Simulation summary

When IrCuO4 (No. 65) is calculated with PBEsol+SOC, the net magnetic moment per formula unit is 0.31 μB.
We ran r²SCAN on cubic perovskite SrCrO3 (Pm-3m) and found that its total magnetic moment is 0.00 μB per formula unit.
When MoO2F2 (No. 146) is calculated with r2SCAN+rVV10, the total spin moment is 0.00 μB per formula unit.
We ran r²SCAN on Y3ScMg (No. 12) and found that its net magnetic moment is 0.00 μB per formula unit.
We ran HSEsol on Mg16Sn16SbAs16P15 (No. 5) and found that its net moment is 0.00 μB/formula unit.
When Co6InSb (P4/mmm) is calculated with HSE06 (remark: another spin order may be lower), the total spin moment per formula unit is 10.01 μB.
When CuGa2O2(PO4) (No. 15) is calculated with HSE06, the total spin moment is 0.00 μB/formula unit.
We ran r²SCAN on Mn2FeCo2Ge (No. 164) and found that its total magnetic moment is 8.00 μB per formula unit.
We ran r²SCAN on LaAl12O19 (No. 194) and found that its magnetic moment per formula unit is 0.60 μB.
We ran r²SCAN on Ac2MnO5 (Pnma) and found that its total spin moment per formula unit is 0.00 μB.
We ran PBE on LiBaSb (No. 187) and found that its total spin moment per formula unit is 0.00 μB.
We ran r2SCAN+rVV10 on wurtz-stannite AgCd2GaSe4 and found that its magnetic moment per formula unit is 0.00 μB.
We ran optPBE-vdW on BaMoSe3 (No. 194) (remark: another spin order may be lower) and found that its magnetic moment per formula unit is 1.32 μB.
We ran r²SCAN on Ti2VNi12Al (No. 187) and found that its net moment is 0.00 μB per formula unit.
We ran PBE+U on Na2MnP2O7 (No. 74) and found that its magnetic moment is 0.00 μB/formula unit.
When RuCoNi (No. 107) is calculated with LDA (remark: doubtful; another spin order may be lower), the total spin moment is 0.92 μB/formula unit.
We ran r²SCAN on SrAg2RhF8 (No. 10) and found that its net magnetic moment per formula unit is 1.00 μB.
We ran PBE on PbSeS12 (No. 8) and found that its net moment is 0.00 μB/formula unit.
When Ni4CuGa3 (Cmmm) is calculated with r²SCAN, the total magnetic moment per formula unit is 0.00 μB.
When BeGeP2 (I-42d) is calculated with HSE06, the magnetic moment is 0.00 μB/formula unit.
We ran LDA on CdCrS2 (No. 160) (remark: another spin order may be lower) and found that its total spin moment is 4.0 μB/formula unit.
We ran r2SCAN+rVV10 on In2SiS3 (No. 2) and found that its magnetic moment is 0.00 μB/formula unit.
We ran r²SCAN on Mn5Al2Si3 (P21) and found that its magnetic moment per formula unit is 12.15 μB.
When TaO2 (C2/m) is calculated with r2SCAN+rVV10, the magnetic moment is 0.00 μB per formula unit.
We ran r²SCAN on Zr9Ni11 (No. 87) and found that its total magnetic moment per formula unit is 0.00 μB.
When NaScSe2 (No. 166) is calculated with r2SCAN+rVV10, the magnetic moment is 0.00 μB/formula unit.
We ran PBEsol on Cr8Co6PdPt (No. 10) (remark: another spin order may be lower) and found that its total magnetic moment per formula unit is 24.84 μB.
When U5ZrC3 (No. 156) is calculated with r²SCAN (remark: the magnetic order is undecided), the net magnetic moment is 0.00 μB per formula unit.
We ran r²SCAN on ScZr2Al (I4/mmm) and found that its net moment is 0.00 μB per formula unit.
When Li2IrO3 (No. 12) is calculated with PBEsol (remark: other calculations of this phase find no net moment), the total magnetic moment per formula unit is 1.00 μB.
We ran r²SCAN on FeAsSe (P21/c) and found that its total magnetic moment per formula unit is 0.00 μB.
When Zr5C4N (No. 166) is calculated with r²SCAN, the magnetic moment is 0.00 μB per formula unit.